r2SCAN+rVV10 run on La5ZnSe4 in I4/mmm finished: K_0 = 68 GPa
DFT (r2SCAN) run on CaFeNiP2 in I-4m2 finished: K_0 = 68 GPa
DFT (r2SCAN) run on MgNi7B3 in I4_1/amd finished: K_0 = 220 GPa
r2SCAN+rVV10 run on spinel cadmium indium selenide finished: K_0 = 63 GPa